Computed values

With r2SCAN, we obtain for NaMg4(AsO4)3 (I-42d) an energy above hull of 0.0 meV/atom, a cohesive energy of 4.75 eV/atom and a density of 4.01 g/cm³.
With r2SCAN+U+rVV10, we obtain for WCoTeO6 (P21212) an energy above hull of 57 meV/atom and a density of 6.72 g/cm³.